## chalcopyrite-type ZnGeP2, Ge self-interstitial (Ge_i), growth conditions giving the lowest defect formation energy
r²SCAN with HSE06 band edges results
charge-state +2 formation energy (EF at the VB maximum): 2.58 eV
charge-state +1 formation energy (EF at the VB maximum): 3.66 eV
charge-state 0 formation energy (EF at the VB maximum): 4.23 eV
charge-state -1 formation energy (EF at the VB maximum): 5.83 eV
charge-state -2 formation energy (EF at the VB maximum): 7.45 eV

## C11H8BrN3O3 (P2_1)
r²SCAN+rVV10 results
calculated band gap Eg: 2.2 eV

## ReMg2SrN4 (Pmn2_1)
HSE06 results
maximum absolute local magnetic moment on Re (atomic-sphere integration): 0.37 Bohr magnetons

## PuCu2Ba2Se5 (C2/m)
r²SCAN+rVV10 results
atomic volume: 26 A^3/atom

## YNi3Ga2 (P6/mmm)
r2SCAN results
ε″ (interband, 3 eV): 10
ε″ (interband, 5 eV): 7.5

## Al6Pt5Sr3 (Pmmn)
r2SCAN results
Fermi-level DOS projected onto Sr 4d orbitals (per eV per Sr atom): 0.38
Fermi-level DOS projected onto Pt 5d orbitals (per eV per Pt atom): 0.24
Fermi-level DOS projected onto Al 3p orbitals (per eV per Al atom): 0.52

## IrZrAs (P-43m)
mTASK results
electronic DOS in a window of about ±0.4 eV centered on the Fermi energy: 0.487 states/eV per atom

## W2NiB2 (Immm)
PBEsol results
calculated band gap Eg: 0.0 eV

## GaBiO3(001) surface (Pmc2_1)
r2SCAN results
remark: may be polar
surface formation energy: 1.0 J/m²

## InNbO4 (P2/c)
SevenNet-0+D3(BJ) (machine-learned potential) results
min. optical phonon freq. at Γ (imag. as negative): 104.5 1/cm

## 1T-VS2 (P-3m1)
r²SCAN+rVV10 results
remark: the magnetic order is undecided
maximum local moment m_max: 1.04 Bohr magnetons
net magnetization: 0.22 T
magnitude of the spin polarization at the Fermi level: 63 %
energy advantage of parallel spin alignment over the best alternative arrangement: 2.9 meV per magnetic atom

## SrB2Se4 (Cc)
r2SCAN results
average longitudinal optical (LO) phonon energy: 16 meV

## Sn3CuSr (I4mm)
r2SCAN results
ε″ (interband, 3 eV): 18
ε″ (interband, 5 eV): 5.7

## KInIBr2 (P1)
HISS+SOC results
calculated band gap Eg: 2.0 eV

## Co2CeRbCl8 (R-3)
r²SCAN+U+rVV10 results
energy above the ground-state hull: 85 meV per atom
D_calc: 3.18 g/cm^3

## Mg3SiTe(10-11) surface (P6_3mc)
r²SCAN+rVV10 results
surface formation energy: 0.7 J/m²

## Rb6KO (C2/c)
r2SCAN results
r2SCAN square-wire resistivity ρ (w = 8 nm, T = 300 K): 52.0 uOhm cm

## SrSnP2O8(311) surface (C2/c), half a layer of O termination above half a layer of O and O
r2SCAN results
surface formation energy: 0.8 J/m²

## CrLi2OF5 (Cm)
TM results
remark: doubtful: it includes the strain energy of another functional's geometry
ΔHf: -2.6 eV per atom

## SrMn3(CO3)4 (R32)
HSE06 results
calculated band gap Eg: 5.2 eV

## melilite-type ZnCa2Si2O7
r2SCAN results
axial strain εa (%) at a volume strain of 1%: 0.31
per cent change in c-axis length for a unit-cell volume change of 1 per cent: 0.39

## AlPt2Pd3 (Cmmm)
r2SCAN results
principal EFG component Vzz at the Al site: -0.52 ×10²¹ V/m²
asymmetry parameter of the electric field gradient at Al: 0.88
absolute value of the nuclear quadrupole coupling constant of aluminum: 1.84 MHz
frequency of the uppermost Al NQR line: 0.497 MHz

## Na2ScInI6 (R3)
r2SCAN results
low-frequency dielectric constant: 12

## Pd3CoBi2O8 (P-1)
r²SCAN+U results
absolute value of the nuclear quadrupole coupling constant of cobalt: 29.5 MHz
frequency of the uppermost Co NQR line: 6.02 MHz